DFT results

Formula & Space group & Theory & Result \\
\hline
Cd$_5$Hg$_3$S$_8$ & R3m & vdW-DF-cx & unit cell volume (hexagonal axes) 1227 Å³; number of formula units Z 3; volume per atom 25.57 Å³ \\
Cd$_3$Mg$_2$S$_3$Te$_2$ & R3m & PET-OMat-S (machine-learned potential) & unit cell volume (hexagonal axes) 868.6 Å³; number of formula units Z 3; volume per atom 28.95 Å³ \\
TaBaNO$_2$ & P4/mmm & MACE-MPA-0 (machine-learned potential) & unit cell volume 71.34 Å³; number of atoms in the cell 5 \\
C₆H₅AgN₂S & P2₁2₁2₁ & r²SCAN+rVV10 & unit cell volume (60 atoms) 732.6 Å³ \\
RbAu(CN)2 & R-3m & DFT (r2SCAN) & unit cell volume (hexagonal axes, 18 atoms) 478.1 Å³; volume per atom 26.56 Å³ \\
KFeTe2 & C2/c & DFT-PBE & unit cell volume (Z = 4) 539.2 Å³; volume per atom 33.70 Å³ \\
NbNiRhAl3 & I4/mmm & DFT (LDA) & unit cell volume 325.4 Å³; number of formula units Z 4 \\
AlGa$_3$P$_3$As & R3m & DFT-PBE & unit cell volume (hexagonal axes) 520.6 Å³; number of formula units Z 3 \\
W$_4$SSe$_7$ & P3m1 & GFN1-xTB (tight binding) & unit cell volume 223.0 Å³; number of atoms in the cell 12; volume per atom 18.58 Å³ \\
magnesite (magnesium carbonate) & R-3c & DFT-PBE & unit cell volume (hexagonal axes) 289.6 Å³; number of atoms in the cell 30; volume per atom 9.652 Å³ \\
Zn$_3$Mn$_2$Sb$_4$ & P3m1 & r²SCAN+rVV10 & unit cell volume (9 atoms) 196.5 Å³ \\
AgAlTe2 & P42/m & DFT-PBEsol & unit cell volume 265.9 Å³; number of atoms in the cell 8 \\
Li3Sc(BO3)2 & P-3 & DFT (r2SCAN) & unit cell volume 113.5 Å³; number of formula units Z 1 \\
Pt5Pd & Cmmm & DFT (LDA) & unit cell volume 176.6 Å³; number of atoms in the cell 12; volume per atom 14.72 Å³ \\
KReClF5 & I4mm & DFT-PBEsol & unit cell volume (Z = 2) 395.1 Å³ \\
Al$_2$IrV$_3$ & P6/mmm & DFT-PBEsol & unit cell volume 165.2 Å³; number of formula units Z 2 \\
C$_{26}$H$_{12}$Se$_8$ & P-1 & r²SCAN+D3(BJ) & unit cell volume (Z = 2) 1255 Å³ \\
Ga$_2$AlInAs$_4$ & Cm & DFT-PBE & unit cell volume 401.6 Å³; number of formula units Z 2; volume per atom 25.10 Å³ \\
Cu$_2$BrCl & P-4m2 & DFT (LDA) & unit cell volume (4 atoms) 78.53 Å³; volume per atom 19.63 Å³ \\
AcAgHg & P-6m2 & DFT (r2SCAN) & unit cell volume (3 atoms) 83.61 Å³ \\
Ba2Au4ZnGaIn2 & C222 & DFT-PBEsol & unit cell volume 478.7 Å³; number of formula units Z 2; volume per atom 23.93 Å³ \\
LiLaAu4Ge4 & P4mm & MACE-MPA-0 (machine-learned potential) & unit cell volume (10 atoms) 213.4 Å³ \\
AuBa$_2$N & R3m & DFT-PBEsol & unit cell volume (hexagonal axes, Z = 3) 323.9 Å³; volume per atom 26.99 Å³ \\
TlCu$_2$BSe$_4$ & I-4 & SevenNet-l3i5+D3(BJ) (machine-learned potential) & unit cell volume 335.1 Å³; number of formula units Z 2 \\